DFT results

W2O3F6 (C2)
functional: r2SCAN+U+rVV10
unit-cell volume: 281.2 Å³
number of formula units Z: 2

HoV6Pb4Si2 (P6/mmm)
functional: PBE
cell volume (Z = 1): 234.5 Å³

Cu2InScO4 (P-3m1)
functional: r2SCAN
conventional cell volume: 106.3 Å³
number of formula units Z: 1

SbAlO3 (Cm)
functional: MACE-MPA-0 (machine-learned potential)
cell volume: 127.2 Å³
number of formula units Z: 2
volume per atom: 12.72 Å³

CeCoGe (P4/nmm)
functional: PBEsol
unit cell volume (Z = 2): 110.1 Å³
volume per atom: 18.35 Å³

CaYIr2Ga (Imm2)
functional: PBEsol
unit cell volume: 197.2 Å³
number of formula units Z: 2

K2CaMgP2 (Ibam)
functional: HSEsol
cell volume V (Z = 4): 658.8 Å³
volume per atom: 27.45 Å³

HfVGa (P4/nmm)
functional: WC
unit cell volume (Z = 2): 98.95 Å³